delafossite LaCuO2 (R-3m), electrons by r2SCAN + SOC → Seebeck coefficient at 600 K and a carrier concentration of 1e+18 cm⁻³ -665 uV/K, Seebeck coefficient at 600 K and a carrier concentration of 1e+19 cm⁻³ -467 uV/K, Seebeck coefficient at 600 K and a carrier concentration of 1e+20 cm⁻³ -273 uV/K, Seebeck coefficient at 600 K and a carrier concentration of 1e+21 cm⁻³ -107 uV/K
half-Heusler ScPdBi, hole carriers by r2SCAN + SOC (remark: The undoped crystal's own electrons and holes change the coefficient by 10 μV/K or more up to 10¹⁹ per cm³ at 300 K, up to 10²⁰ at 600 K and up to 10²⁰ at 900 K, and the second set's often at heavier doping and lower temperature too. Those values hang on the gap, and on giving electrons and holes the same relaxation time. HSE06 gives these bands a gap of 0.24 eV) → Seebeck coefficient at 600 K and a carrier concentration of 1e+18 cm⁻³ 28 uV/K, Seebeck coefficient at 600 K and a carrier concentration of 1e+19 cm⁻³ 73 uV/K, Seebeck coefficient at 600 K and a carrier concentration of 1e+20 cm⁻³ 153 uV/K, Seebeck coefficient at 600 K and a carrier concentration of 1e+21 cm⁻³ 52 uV/K